{"formula": "Ti6C4Sb", "sg": "Cmcm", "xc": "DFT (r2SCAN)", "lightness in the CIE L*a*b* color space": 74, "CIE 1976 a* coordinate": 1, "b* value": -1, "C*": 2}
{"formula": "Ni4Mg2Si3", "sg": "Cmce", "xc": "DFT (r2SCAN)", "lightness in the CIE L*a*b* color space": 80, "CIE 1976 a* coordinate": -1, "b* value": 8, "C*": 8}
{"formula": "PtGeTe4", "sg": "C2/m", "xc": "r2SCAN+rVV10", "lightness in the CIE L*a*b* color space": 85, "CIE 1976 a* coordinate": 0.00, "b* value": 2, "C*": 2}
{"formula": "VNiP2", "sg": "Pnma", "xc": "DFT (r2SCAN)", "lightness in the CIE L*a*b* color space": 75, "CIE 1976 a* coordinate": -1, "b* value": 2, "C*": 2}
{"formula": "Zn3Au2IrY3", "sg": "P-62m", "xc": "DFT (r2SCAN)", "lightness in the CIE L*a*b* color space": 78, "CIE 1976 a* coordinate": 3, "b* value": 4, "C*": 5}
{"formula": "AlAu4Y2Ca", "sg": "R-3m", "xc": "DFT (r2SCAN)", "lightness in the CIE L*a*b* color space": 81, "CIE 1976 a* coordinate": -2, "b* value": 2, "C*": 3}
{"formula": "Pd3ZrHf2", "sg": "P4/mmm", "xc": "DFT (r2SCAN)", "lightness in the CIE L*a*b* color space": 80, "CIE 1976 a* coordinate": -3, "b* value": 29, "C*": 29}
{"formula": "Ga3Ca2Si", "sg": "Pmm2", "xc": "DFT (r2SCAN)", "lightness in the CIE L*a*b* color space": 75, "CIE 1976 a* coordinate": -9, "b* value": 1, "C*": 9}
{"formula": "BaSrCu2P2", "sg": "P-3m1", "xc": "DFT (r2SCAN)", "lightness in the CIE L*a*b* color space": 70, "CIE 1976 a* coordinate": -4, "b* value": -1, "C*": 4}
{"formula": "Zn3PtSc4", "sg": "P4/mmm", "xc": "DFT (r2SCAN)", "lightness in the CIE L*a*b* color space": 74, "CIE 1976 a* coordinate": 1, "b* value": 7, "C*": 7}
{"formula": "Pt2Mo", "sg": "Immm", "xc": "DFT (r2SCAN)", "lightness in the CIE L*a*b* color space": 83, "CIE 1976 a* coordinate": 1, "b* value": -3, "C*": 3}
{"formula": "Ir3Rh3Ta2", "sg": "Pmmm", "xc": "DFT (r2SCAN)", "lightness in the CIE L*a*b* color space": 82, "CIE 1976 a* coordinate": -3, "b* value": 0.00, "C*": 3}
{"formula": "SnLa3N2", "sg": "Pmmn", "xc": "r2SCAN+rVV10", "lightness in the CIE L*a*b* color space": 68, "CIE 1976 a* coordinate": 0.00, "b* value": 1, "C*": 1}
{"formula": "YCo3Ga2", "sg": "P6/mmm", "xc": "DFT (r2SCAN)", "lightness in the CIE L*a*b* color space": 79, "CIE 1976 a* coordinate": -2, "b* value": 3, "C*": 3}
{"formula": "InNi2Mg", "sg": "P6_3/mmc", "xc": "DFT (r2SCAN)", "lightness in the CIE L*a*b* color space": 74, "CIE 1976 a* coordinate": 8, "b* value": 1, "C*": 8}
{"formula": "PdTa2Se2S4", "sg": "C2/m", "xc": "r2SCAN+rVV10", "lightness in the CIE L*a*b* color space": 66, "CIE 1976 a* coordinate": 0.00, "b* value": -2, "C*": 2}
{"formula": "PtBa3", "sg": "Cmcm", "xc": "r2SCAN+rVV10", "lightness in the CIE L*a*b* color space": 76, "CIE 1976 a* coordinate": -2, "b* value": 21, "C*": 21}
{"formula": "La3Mg3IrAu2", "sg": "P-62m", "xc": "DFT (r2SCAN)", "lightness in the CIE L*a*b* color space": 80, "CIE 1976 a* coordinate": 5, "b* value": 9, "C*": 11}
{"formula": "RhRuNbTa", "sg": "I-4m2", "xc": "DFT (r2SCAN)", "lightness in the CIE L*a*b* color space": 81, "CIE 1976 a* coordinate": -1, "b* value": -2, "C*": 3}
{"formula": "Cr4Mn5Al", "sg": "P4/mmm", "xc": "DFT (r2SCAN)", "lightness in the CIE L*a*b* color space": 71, "CIE 1976 a* coordinate": 1, "b* value": -2, "C*": 2}
{"formula": "InNi2Ce2", "sg": "P4/mbm", "xc": "DFT (r2SCAN)", "lightness in the CIE L*a*b* color space": 78, "CIE 1976 a* coordinate": 1, "b* value": 1, "C*": 1}
{"formula": "ZnCuY2", "sg": "P4/mmm", "xc": "DFT (r2SCAN)", "lightness in the CIE L*a*b* color space": 73, "CIE 1976 a* coordinate": 2, "b* value": 5, "C*": 6}
{"formula": "Zn3Ni2Zr2", "sg": "C2/m", "xc": "DFT (r2SCAN)", "lightness in the CIE L*a*b* color space": 76, "CIE 1976 a* coordinate": 3, "b* value": 0.00, "C*": 3}
{"formula": "SrIn", "sg": "I4/mmm", "xc": "DFT (r2SCAN)", "lightness in the CIE L*a*b* color space": 81, "CIE 1976 a* coordinate": 0.00, "b* value": 5, "C*": 5}
{"formula": "SrPtSnSi2", "sg": "I4mm", "xc": "DFT (r2SCAN)", "lightness in the CIE L*a*b* color space": 75, "CIE 1976 a* coordinate": 2, "b* value": -1, "C*": 3}
{"formula": "La2GeSi", "sg": "Amm2", "xc": "DFT (r2SCAN)", "lightness in the CIE L*a*b* color space": 72, "CIE 1976 a* coordinate": 1, "b* value": 2, "C*": 2}
{"formula": "Hf3Ru2Pt", "sg": "P4/mmm", "xc": "DFT (r2SCAN)", "lightness in the CIE L*a*b* color space": 73, "CIE 1976 a* coordinate": 5, "b* value": 5, "C*": 7}
{"formula": "Al2CoMgLa", "sg": "P4/mmm", "xc": "DFT (r2SCAN)", "lightness in the CIE L*a*b* color space": 76, "CIE 1976 a* coordinate": -2, "b* value": 2, "C*": 3}
{"formula": "SnAuAs2", "sg": "C2/m", "xc": "DFT (r2SCAN)", "lightness in the CIE L*a*b* color space": 79, "CIE 1976 a* coordinate": 2, "b* value": 0.00, "C*": 2}
{"formula": "Pt3LaB", "sg": "P4mm", "xc": "DFT (r2SCAN)", "lightness in the CIE L*a*b* color space": 80, "CIE 1976 a* coordinate": 6, "b* value": 4, "C*": 7}
{"formula": "Sn2Zr3ScC2", "sg": "P3m1", "xc": "DFT (r2SCAN)", "lightness in the CIE L*a*b* color space": 77, "CIE 1976 a* coordinate": -2, "b* value": 2, "C*": 3}
{"formula": "Au2Zn8In", "sg": "C2/m", "xc": "DFT (r2SCAN)", "lightness in the CIE L*a*b* color space": 90, "CIE 1976 a* coordinate": 0.00, "b* value": -1, "C*": 1}